DFT results

bixbyite In2O3 (Ia-3), N on O's site next to interstitial H; HSE (remark: N_O–H_i(+6) is lower with its parts further apart; N_O–H_i(+6) may not be converged; the host may rearrange around N_O–H_i(+6)); metastable (6+/5+) level relative to the valence band maximum 0.29 eV; metastable (6+/5+) level's depth below the conduction band minimum 2.31 eV